DFT results

Compound	Space group	Theory	Result
cubic CdAgZn<sub>2</sub>	Fm-3m, No. 225	r²SCAN	calculated band gap 0.0 eV
tetragonal Li<sub>2</sub>CdSiSe<sub>4</sub>	I-4, No. 82	PBE	static relative permittivity 9